{"compound": "La2Hg3Zn", "space_group": "P6/mmm", "method": "r2SCAN meta-GGA", "largest atomic moment [μB]": 0.07, "magnetisation [T]": 0.02, "size of the spin polarisation at Fermi level [%]": 17, "lead of parallel spins over the best other order [meV per magnetic atom]": 0.0}
{"compound": "CuKF4", "space_group": "No. 63", "method": "HSE06 hybrid DFT", "magnetisation [T]": 0.00}